Calculated properties

1. orthorhombic Y₂ZnIn₃ (#69): r2SCAN d_NN(Zn–In) 2.66 Å, d_NN(Y–In) 3.26 Å